Simulation summary

RbGdHf2O6 in Cmc21
functional: r2SCAN meta-GGA
density: 8.40 g/cm³
energy above competing phases: 10 meV/atom
cohesive energy: 6.92 eV/atom

Nb2SiO5 in Fdd2
functional: r2SCAN meta-GGA
density: 4.74 g/cm³
energy above competing phases: 219 meV/atom
cohesive energy: 6.50 eV/atom

Ag4TeS in Imma
functional: r2SCAN meta-GGA
density: 7.37 g/cm³
measured: Ag4TeS (cervelleite, P21/c): density = 8.53 g/cm³ (X-ray density)

LaSn3Si3 in P-3
functional: r2SCAN meta-GGA
density: 5.62 g/cm³
energy above competing phases: 36 meV/atom
cohesive energy: 4.24 eV/atom
states at Fermi level: 0.34 per eV per atom

LaIn3 in Pm-3m, without spin polarization
functional: r2SCAN meta-GGA
density: 7.41 g/cm³
cohesive energy: 3.37 eV/atom
states at Fermi level: 0.576 per eV per atom

Pr2Ni3Si5 in Ibam
functional: r2SCAN meta-GGA
density: 6.25 g/cm³
energy above competing phases: -2 meV/atom
states at Fermi level: 0.25 per eV per atom

YNi4B in P6/mmm
functional: r2SCAN meta-GGA
density: 7.62 g/cm³
energy above competing phases: -22 meV/atom
cohesive energy: 5.28 eV/atom
states at Fermi level: 0.38 per eV per atom

BaCrN2 in Cmce
functional: r2SCAN meta-GGA
density: 5.55 g/cm³
energy above competing phases: 31 meV/atom
cohesive energy: 4.74 eV/atom
states at Fermi level: 0.21 per eV per atom

La4RhAl in F-43m
functional: r2SCAN meta-GGA
density: 6.47 g/cm³

Sc5As4Te in Immm
functional: r2SCAN meta-GGA
density: 5.04 g/cm³
energy above competing phases: 31 meV/atom
cohesive energy: 4.94 eV/atom
states at Fermi level: 0.21 per eV per atom

Ag2GaO3 in C2/m
functional: r2SCAN meta-GGA
density: 7.26 g/cm³
energy above competing phases: 50 meV/atom
cohesive energy: 3.80 eV/atom

La18Mn8AgSb36 in C2
functional: r2SCAN meta-GGA
density: 6.63 g/cm³
energy above competing phases: 33 meV/atom
cohesive energy: 3.95 eV/atom
states at Fermi level: 0.23 per eV per atom

Ca9In3O2 in C2/m
functional: r2SCAN meta-GGA
density: 3.39 g/cm³
energy above competing phases: 22 meV/atom
cohesive energy: 3.48 eV/atom
states at Fermi level: 0.32 per eV per atom

Y2MgTe4 in C222, without spin polarization
functional: r²SCAN+rVV10
density: 5.27 g/cm³
cohesive energy: 4.41 eV/atom

CuZnGaS3 in C2221
functional: r2SCAN meta-GGA
density: 4.32 g/cm³
energy above competing phases: 3 meV/atom
cohesive energy: 3.64 eV/atom

Y2Co2NiB6 in Cmmm
functional: r2SCAN meta-GGA
density: 6.10 g/cm³
energy above competing phases: 25 meV/atom
cohesive energy: 5.97 eV/atom
states at Fermi level: 0.33 per eV per atom